Computed values

Crystal, Space group, Method, Remark, Result
monoclinic GaAlS3, "Cc, monoclinic", PET-OMat-S (machine-learned potential), -, volume of the conventional unit cell (Z = 4) 453.4 Å³
HfPd2Cu, P4/mmm, r²SCAN, -, volume of the conventional unit cell 62.55 Å³; number of atoms in the cell 4
orthorhombic NaAuUS3, "Cmcm, orthorhombic", r²SCAN, -, volume of the conventional unit cell (Z = 4) 578.2 Å³; volume per atom 24.09 Å³
W2IrRu, P4/mmm, PBEsol, -, volume of the conventional unit cell 58.54 Å³; number of formula units Z 1; volume per atom 14.64 Å³
monoclinic Ca5V4O9, "C2/m, monoclinic", PBEsol, -, volume of the conventional unit cell (36 atoms) 413.6 Å³
trigonal Ba2CaS3, "P-3m1, trigonal", PBEsol, -, volume of the conventional unit cell 170.6 Å³; number of formula units Z 1
hexagonal FeAlBP3O12, "P-6, hexagonal", r2SCAN+U, -, volume of the conventional unit cell (Z = 2) 401.0 Å³
Nb2Mo2CN3, P3m1, PET-MAD-S 1.6 (machine-learned potential), -, volume of the conventional unit cell 84.60 Å³; number of atoms in the cell 8
double perovskite Cs2AgInF6, "Fm-3m, cubic", PBEsol, -, volume of the conventional unit cell (Z = 4) 733.8 Å³
orthorhombic RbCuZrS3, "Cmmm, orthorhombic", r2SCAN+rVV10, -, volume of the conventional unit cell (24 atoms) 539.0 Å³; volume per atom 22.46 Å³
pyrite-type CoPS, -, r²SCAN, -, volume of the conventional unit cell (Z = 4) 157.9 Å³
VWRhAg, Pmmm, MACE-MPA-0 (machine-learned potential), doubtful: it relaxed to a cell whose proportions differ from the given one's by over 8%, volume of the conventional unit cell 60.13 Å³; number of formula units Z 1
SnSi3Ge4, P-4m2, PBEsol, -, volume of the conventional unit cell 183.2 Å³; number of formula units Z 1
In6PAs4Sb, P3m1, PET-OMat-S (machine-learned potential), -, volume of the conventional unit cell 362.9 Å³; number of atoms in the cell 12
hexagonal PdPt3Pb4, "P6_3/mmc, hexagonal", r²SCAN, -, volume of the conventional unit cell 355.8 Å³; number of formula units Z 2
orthorhombic Sc2MnCuSi4, "Amm2, orthorhombic", r²SCAN, -, volume of the conventional unit cell 230.5 Å³; number of atoms in the cell 16
Ta2CuCo3Ni2, Cmmm, r²SCAN, -, volume of the conventional unit cell (16 atoms) 191.6 Å³; volume per atom 11.98 Å³
monoclinic AgGaSe2, "C2, monoclinic", SevenNet-0 (machine-learned potential), -, volume of the conventional unit cell (Z = 2) 206.1 Å³
Pb3Mg2S4Se, R3m, PBEsol, -, "volume of the conventional unit cell (hexagonal axes, 30 atoms) 686.7 Å³"
4H-ZnS, -, Stillinger-Weber (force field), -, volume of the conventional unit cell (Z = 4) 157.9 Å³
rhombohedral BaPd4In2Sn, "R-3m, rhombohedral", r²SCAN, -, volume of the conventional unit cell (hexagonal axes) 529.2 Å³; number of atoms in the cell 24; volume per atom 22.05 Å³
monoclinic CsY5S8, "C2/m, monoclinic", PBEsol, -, volume of the conventional unit cell (28 atoms) 738.6 Å³
TaHfC2, R-3m, PBEsol, -, volume of the conventional unit cell (hexagonal axes) 138.8 Å³; number of atoms in the cell 12; volume per atom 11.57 Å³
cubic KTl2Cl6, "Fd-3m, cubic", r2SCAN+rVV10, -, volume of the conventional unit cell 2661 Å³; number of atoms in the cell 72; volume per atom 36.96 Å³
KScS2, P63/mmc, PBEsol, -, volume of the conventional unit cell (Z = 2) 178.4 Å³
HfTiN2, C2/m, WC, -, volume of the conventional unit cell 169.1 Å³; number of atoms in the cell 16
Al2Ga2NPAs2, C2, GFN1-xTB (tight binding), -, volume of the conventional unit cell (16 atoms) 310.5 Å³
tetragonal Ti2SiBiTe2, "P-4m2, tetragonal", rVV10, -, volume of the conventional unit cell (6 atoms) 134.6 Å³; volume per atom 22.43 Å³
HgSi4, Fmmm, PET-OMAD-S (machine-learned potential), -, volume of the conventional unit cell (20 atoms) 370.9 Å³
hexagonal CsNb16V9Cr12Si6Sb2, "P-6m2, hexagonal", r²SCAN, -, volume of the conventional unit cell 741.5 Å³; number of formula units Z 1; volume per atom 16.12 Å³
TlPF6, Fm-3m, r²SCAN, -, volume of the conventional unit cell (Z = 4) 696.6 Å³
rhombohedral CdZnTe2, "R-3m, rhombohedral", PET-OMAD-S (machine-learned potential), -, "volume of the conventional unit cell (hexagonal axes, 12 atoms) 296.8 Å³"